Formula & Space group & System & Functional & ε(0) \\
\hline
BaCu2S2 & I4/mmm & - & r2SCAN meta-GGA & 22.7 \\
elpasolite K2LiAlH6 & - & -0.8% biaxial strain in the (001) plane & r2SCAN+D3(BJ)-ATM & 8.4 \\